DFT results

Task: estimate the PBEsol result for PtNiGeSi (space group Pmn21).
Answer: cell volume 113.0 Å³ and number of atoms in the cell 8

Q: What does PET-MAD-S 1.6 (machine-learned potential) give for Cs2NH5 (space group Cm)?
A: The volume of the conventional unit cell is 324.8 Å³ and the number of atoms in the cell is 16.

Task: estimate the PET-OMat-S (machine-learned potential) result for Zr$_4$Si$_5$P$_3$ (space group #6).
Answer: volume of the conventional unit cell 203.5 Å³ and number of formula units Z 1

Task: estimate the r2SCAN result for Ti2MoAl5 (space group Pmmm).
Answer: unit-cell volume 124.0 Å³ and number of formula units Z 1

Q: What does SevenNet-l3i5+D3(BJ) (machine-learned potential) give for PbZn$_3$Se$_2$Te$_2$ (space group #8)?
A: The volume of the conventional unit cell is 447.6 Å³ and the number of atoms in the cell is 16.

Task: estimate the r2SCAN result for ZnBe2S3 (space group Fdd2).
Answer: volume of the unit cell 1536 Å³, number of atoms in the cell 96 and volume per atom 16.00 Å³

Task: estimate the r2SCAN result for the Sr-Ca-Ag compound SrCaAg (space group #63).
Answer: conventional cell volume (Z = 4) 429.7 Å³ and volume per atom 35.81 Å³

Task: estimate the r2SCAN result for the Au-Cd-Zn compound Au$_2$CdZn (space group #123).
Answer: volume of the conventional unit cell 68.71 Å³ and number of formula units Z 1

Q: What does PBEsol give for osmium(IV) oxide (space group #136)?
A: The unit-cell volume (6 atoms) is 63.30 Å³.

Task: estimate the r2SCAN result for the Hf-Nb compound Hf$_5$Nb$_3$ (space group #71).
Answer: volume of the unit cell 331.2 Å³ and number of formula units Z 2

Q: What does rVV10 give for rhombohedral dibismuth tritelluride?
A: The volume of the conventional unit cell (hexagonal axes, 15 atoms) is 549.5 Å³.

Q: What does PBE give for the Mg-Mn-Ni compound Mg$_4$MnNi (space group #180)?
A: The unit cell volume (18 atoms) is 333.0 Å³ and the volume per atom is 18.50 Å³.

Task: estimate the PET-OMat-S+D3(BJ) (machine-learned potential) result for Ga$_4$BP$_5$ (space group #119).
Answer: volume of the unit cell (20 atoms) 364.0 Å³

Task: estimate the r2SCAN result for LaSc2S4 (space group Cmcm).
Answer: volume of the conventional unit cell 595.3 Å³, number of formula units Z 4 and volume per atom 21.26 Å³

Task: estimate the r2SCAN result for the Ag-Au compound Ag$_3$Au (space group #194).
Answer: unit cell volume 139.1 Å³ and number of formula units Z 2

Q: What does r2SCAN give for the ytterbium iron oxide Yb$_2$Fe$_3$O$_7$ (space group #194)?
A: The unit cell volume is 293.5 Å³ and the number of atoms in the cell is 24.

Task: estimate the optB86b-vdW result for AgCu6In (space group P-6m2).
Answer: volume of the unit cell (Z = 1) 108.6 Å³ and volume per atom 13.57 Å³

Q: What does PBE give for the Hf-Au compound Hf$_3$Au$_2$ (space group #136)?
A: The volume of the conventional unit cell (Z = 4) is 408.4 Å³.

Q: What does r2SCAN give for RuNi6Ag3 (space group P3m1)?
A: The unit cell volume is 130.0 Å³, the number of formula units Z is 1 and the volume per atom is 13.00 Å³.

Q: What does PBE give for ScNiSi2 (space group Cmcm)?
A: The unit cell volume (16 atoms) is 239.4 Å³.

Q: What does r2SCAN give for the zirconium niobium aluminum carbide Zr$_3$NbAl$_2$C$_2$ (space group #156)?
A: The unit cell volume is 132.6 Å³, the number of formula units Z is 1 and the volume per atom is 16.57 Å³.

Task: estimate the r2SCAN result for ditantalum pentoxide (space group #65).
Answer: conventional cell volume 194.0 Å³ and number of atoms in the cell 14

Task: estimate the r2SCAN result for Ge$_3$SSe$_2$ (space group #71).
Answer: volume of the conventional unit cell 255.6 Å³ and number of atoms in the cell 12

Q: What does MACE-MPA-0 (machine-learned potential) give for the La-Pt-Au-Al compound La$_2$PtAuAl$_6$ (space group #8)?
A: The unit-cell volume is 414.1 Å³ and the number of atoms in the cell is 20.

Task: estimate the optB86b-vdW result for the thallium mercury chloride TlHgCl$_3$ (space group #62).
Answer: cell volume V (Z = 4) 548.2 Å³

Q: What does PET-OMat-S+D3(BJ) (machine-learned potential) give for the indium gallium selenide InGa$_3$Se$_4$ (space group #156)?
A: The cell volume V is 205.2 Å³ and the number of formula units Z is 1.

Q: What does PBEsol give for Ga$_4$AlPSb$_4$ (space group #160)?
A: The unit cell volume (hexagonal axes) is 807.6 Å³ and the number of formula units Z is 3.

Task: estimate the r²SCAN+rVV10 result for monoclinic potassium uranium telluride (K2UTe3) (space group C2/m).
Answer: volume of the conventional unit cell (24 atoms) 895.9 Å³ and volume per atom 37.33 Å³

Task: estimate the PBEsol result for Cu$_6$Se$_3$SCl$_4$ (space group #146).
Answer: unit cell volume (hexagonal axes, 42 atoms) 891.7 Å³ and volume per atom 21.23 Å³

Q: What does GFN1-xTB (tight binding) give for SiSn (space group P3m1)?
A: The volume of the conventional unit cell is 218.6 Å³ and the number of atoms in the cell is 8.

Q: What does r2SCAN give for Ca2TiSn2O8 (space group C2/m)?
A: The unit cell volume (Z = 2) is 345.5 Å³ and the volume per atom is 13.29 Å³.

Q: What does r2SCAN give for the Ta-Nb-Mo compound Ta$_5$Nb$_5$Mo$_2$ (space group #12)?
A: The volume of the unit cell is 421.4 Å³, the number of formula units Z is 2 and the volume per atom is 17.56 Å³.